Computed values

[r²SCAN+rVV10] zirconium silicon sulfide (001) on a magnesium iodide (0001) substrate: shortest distance across the interface = 3.83 Å, interface dipole Δ = 0.197 eV
[r²SCAN+rVV10 and r²SCAN] ordered SrTe0.2Se0.8 [I4/m]: Fröhlich coupling constant α for holes = 2.13, binding energy of the hole polaron = 52 meV, h⁺ polaron eff. mass = 1.1 mₑ, effective longitudinal optical phonon frequency = 24 meV
[HSE06 with spin–orbit coupling] ScVO4 [P2/c], electrons: Seebeck coefficient (1e+18 cm⁻³ doping, 900 K) = -828 μV K⁻¹, Seebeck coefficient (1e+19 cm⁻³ doping, 900 K) = -630 μV K⁻¹, Seebeck coefficient (1e+20 cm⁻³ doping, 900 K) = -432 μV K⁻¹, Seebeck coefficient (1e+21 cm⁻³ doping, 900 K) = -235 μV K⁻¹
[DFT-r2SCAN] La2Zr2O5S2 [I4/mmm], at 600 K: median mean free path Λ of thermal energy carriers = 24 nm, median vg (heat carriers) = 3.0 km s⁻¹, median lifetime of heat-carrying phonons = 7.4 ps
[r²SCAN+rVV10] C16H14O6Zn [P21]: density of states effective mass of holes = 8.5 mₑ, valence-band effective DOS at 300 K = 6.2e+20 cm⁻³, splitting of the top two valence bands = 0.00 eV
[DFT-r2SCAN] YZn9In2 [R-3m]: per-atom electron population of the occupied In(5p) states = 2.9, centre of gravity of the occupied In 5p states with respect to the Fermi energy = -3.83 eV
[SevenNet-l3i5 (machine-learned potential)] Mg2RuGa3 [R-3m], (0001)-plane biaxial strain: -1%: lowest zone-centre optic mode frequency (negative when imaginary) = 40.45 cm⁻¹
[PET-OMAD-S (machine-learned potential)] Mg4ScTi3Rh4Pt4 [P-42m]: second-order elastic constant C11 = 140.0 GPa, second-order elastic constant C12 = 197.3 GPa, second-order elastic constant C13 = 126.5 GPa, second-order elastic constant C33 = 221.0 GPa, second-order elastic constant C44 = 74.52 GPa, maximum zone-centre phonon frequency ω_max of the modelled cell = 355.4 cm⁻¹